Computed values

Within r²SCAN+rVV10, TeSe5 (P1, No. 1) is found to have a calculated electronic band gap of 1.13 eV.
Within DFT-LDA, C28H10F8Te4 (P21/c, No. 14) is found to have a calculated electronic band gap of 1.28 eV.
Within DFT (r2SCAN), Zn3CdTe4 (Amm2) is found to have a calculated electronic band gap of 1.57 eV.
V3Ru2Fe2 (C2/m) (spins 120° spiral) was studied in DFT (PBEsol), where its calculated electronic band gap equals 0.00 eV.
PdNi8 (I4/mmm, No. 139) was studied in PBEsol+SOC, where its calculated electronic band gap equals 0.00 eV.
NaZnAsS4 (I-4) (start: r²SCAN) was studied in GW (G0W0 from r²SCAN), where its calculated electronic band gap equals 3.89 eV.
Within GW (G0W0 from HSE06), YAuTe2 (R-3m, No. 166) is found to have a calculated electronic band gap of 2.05 eV.
CuAlO2 (C2, No. 5) was studied in hybrid DFT (HSE06), where its calculated electronic band gap equals 1.81 eV.